Computed values

With DFT-r2SCAN, we obtain for Y3As2P (space group P-3m1) an E_hull of 3 meV/atom, a cohesive energy of 5.41 eV atom⁻¹, a density of states at the Fermi level of 0.08 per eV per atom, an unenhanced Sommerfeld coefficient γ of 1.08 mJ/(mol K²) and a volumetric mass density of 5.14 g cm⁻³. Calculations on Ta4Nb3Ni6 (space group R-3m) with DFT-r2SCAN yield an E_hull of 4 meV/atom, a cohesive energy of 6.33 eV atom⁻¹, a density of states at the Fermi level of 1.03 per eV per atom, an unenhanced Sommerfeld coefficient γ of 31.7 mJ/(mol K²), a volumetric mass density of 12.13 g cm⁻³ and a SOC-corrected formation energy of -0.252 eV atom⁻¹.